Calculated properties

Calculations on Ga1 La1 Mg1 in P-62m, no. 189 with PET-OMat-S (machine-learned potential) yield a unit cell volume of 231.1 Å³ and a number of atoms in the cell of 9.
Calculations on Be1 Hg4 S1 Se3 Te1 in C2, no. 5 with DFT-r2SCAN yield a volume of the unit cell of 1085 Å³ and a number of formula units Z of 4.
With r2SCAN+rVV10, we obtain for B2 Mo3 S9 in P-62m, no. 189 a unit cell volume of 254.0 Å³ and a number of atoms in the cell of 14.
With HSE06+D3, we obtain for CuCd2GaTe4 in I-42m a cell volume V of 475.7 Å³ and a number of formula units Z of 2.
With optB88-vdW, we obtain for demicheleite-(Cl) (BiSCl) a unit cell volume of 314.6 Å³ and a number of formula units Z of 4.
Calculations on Hf1 Mn4 P2 in P4_2/mnm, no. 136 with DFT-r2SCAN yield a conventional cell volume (Z = 2) of 180.3 Å³ and a volume per atom of 12.88 Å³.
Calculations on Ba4LaAsS4 in I4/m with r2SCAN+rVV10 yield a cell volume V of 639.4 Å³ and a number of formula units Z of 2.
Calculations on ScNbSe2 in P63/mmc with DFT-r2SCAN yield a unit cell volume (8 atoms) of 150.0 Å³.
With DFT-r2SCAN, we obtain for quaternary Heusler VFeCoSi a volume of the unit cell of 177.1 Å³ and a number of formula units Z of 4.
Calculations on Ba2 H2 Se1 in I4/mmm, no. 139 with DFT-r2SCAN yield a unit cell volume (10 atoms) of 242.9 Å³.
With r2SCAN+rVV10, we obtain for N2 Na1 Ta1 in Pmmn, no. 59 a unit cell volume (Z = 2) of 93.36 Å³ and a volume per atom of 11.67 Å³.
Calculations on cubic VO with HSEsol yield a unit cell volume of 75.92 Å³ and a number of atoms in the cell of 8.